We ran r2SCAN meta-GGA on Ga4 Pd4 Pt5 [I4/m, tetragonal] and found that its volume of the unit cell (Z = 2) is 385.8 Å³.

We ran GGA-PBEsol on Al1 La1 O3 [Imma, orthorhombic] and found that its volume of the unit cell (20 atoms) is 215.9 Å³.

We ran r2SCAN meta-GGA on Ba1 O1 Se1 Zn1 [Pm, monoclinic] and found that its volume of the unit cell (Z = 4) is 361.7 Å³.

We ran HSE06 hybrid DFT on Rh1 Ti2 Zr1 [P4/mmm, tetragonal] and found that its volume of the unit cell (Z = 1) is 68.40 Å³.

We ran HSE06 hybrid DFT on As3 In5 Te3 [Pmm2, orthorhombic] and found that its volume of the unit cell (11 atoms) is 353.8 Å³ and its volume per atom is 32.16 Å³.

We ran MACE-MPA-0 (a learned potential that was trained on PBE), at its own relaxed structure and not DFT's on cotunnite-type SnCl2 [Pnma] and found that its volume of the unit cell is 370.2 Å³ and its number of formula units Z is 4.

We ran HSE06 hybrid DFT on Co1 Ni1 Si2 Zr2 [R3̄m, rhombohedral] and found that its volume of the unit cell (hexagonal axes, 18 atoms) is 297.3 Å³.

We ran r2SCAN meta-GGA on InAlO3 [R3m] and found that its volume of the unit cell (hexagonal axes, 15 atoms) is 163.3 Å³.

When BaSrSi4 [P6/mmm] is calculated with PET-OMat-S (machine-learned potential), the volume of the unit cell is 290.7 Å³ and the number of formula units Z is 2.

We ran MACE-MPA-0 (machine-learned potential) on CaC2-type BaO₂ and found that its volume of the unit cell (6 atoms) is 104.4 Å³.

When Pd6 Sb1 Sn1 [P4/mmm, tetragonal] is calculated with r2SCAN meta-GGA, the volume of the unit cell (8 atoms) is 129.0 Å³ and the volume per atom is 16.12 Å³.

We ran r2SCAN meta-GGA on Ba2 C10 La1 O3 [Pmmn, orthorhombic] and found that its volume of the unit cell is 456.6 Å³, its number of atoms in the cell is 32 and its volume per atom is 14.27 Å³.

We ran r2SCAN meta-GGA on Cr2 In1 [I4/mmm, tetragonal] and found that its volume of the unit cell (Z = 2) is 86.16 Å³ and its volume per atom is 14.36 Å³.

We ran r2SCAN meta-GGA on Rh6BiAs4 [P-6m2] and found that its volume of the unit cell (Z = 1) is 173.2 Å³.

When As2 Cl2 Pt1 Zr1 [P2/m, monoclinic] is calculated with r2SCAN meta-GGA, the volume of the unit cell is 134.4 Å³ and the number of formula units Z is 1.

When PrCr4Al8 [I4/mmm] is calculated with GGA-PBE, the volume of the unit cell is 413.1 Å³, the number of formula units Z is 2 and the volume per atom is 15.89 Å³.

When La1 O6 Y3 [Cm, monoclinic] is calculated with GGA-PBEsol, the volume of the unit cell is 278.9 Å³, the number of formula units Z is 2 and the volume per atom is 13.95 Å³.

When Fe3 Pd4 Pt1 [I4/mmm, tetragonal] is calculated with EAM (force field), the volume of the unit cell (16 atoms) is 217.6 Å³ and the volume per atom is 13.60 Å³.

We ran vdW-DF3-opt2 on C₆H₈N₂O₄ [P2₁/c, monoclinic] and found that its volume of the unit cell (40 atoms) is 381.7 Å³.

When Al1 Co2 Rh1 [R3̄m, rhombohedral] is calculated with GGA-PBEsol, the volume of the unit cell (hexagonal axes) is 143.0 Å³, the number of formula units Z is 3 and the volume per atom is 11.92 Å³.

When Au1 Ga2 Mg6 [P6̄2c, hexagonal] is calculated with r2SCAN meta-GGA, the volume of the unit cell is 351.5 Å³ and the number of formula units Z is 2.

We ran MACE-MPA-0 (machine-learned potential) on Y2Sc3AlN6 [C2/m] and found that its volume of the unit cell (24 atoms) is 290.8 Å³.

When Al2 Ti1 [Pmmn, orthorhombic] is calculated with GGA-PBEsol, the volume of the unit cell (6 atoms) is 97.54 Å³.

We ran PET-MAD-S 1.6+D3(BJ) (machine-learned potential) on Ca1 F4 Pb1 [P4/mmm, tetragonal] and found that its volume of the unit cell (Z = 1) is 91.61 Å³.